Within r²SCAN+rVV10, glassy In8Se61S31 (remark: a learned potential made the glass) is found to have a mass density of 3.80 g cm⁻³.

Within r²SCAN, tetragonal B2 Mo2 Zr1 (space group P4/mbm, tetragonal) is found to have a ρ of 8.15 g cm⁻³, an E_hull (compound itself excluded from the hull) of 202 meV per atom, an energy of cohesion of 6.30 eV per atom and a DOS(EF) of 0.30 per eV per atom.

trigonal Al1 Ge1 Se3 (space group P-31m, trigonal) was studied in r²SCAN+rVV10, where its ρ equals 4.76 g cm⁻³, its E_hull (compound itself excluded from the hull) equals 12 meV per atom and its energy of cohesion equals 3.81 eV per atom.

rhombohedral Cu3 Ni1 Te8 (space group R-3, rhombohedral) was studied in r²SCAN, where its ρ equals 7.36 g cm⁻³, its E_hull (compound itself excluded from the hull) equals 53 meV per atom, its energy of cohesion equals 2.92 eV per atom and its DOS(EF) equals 0.49 per eV per atom.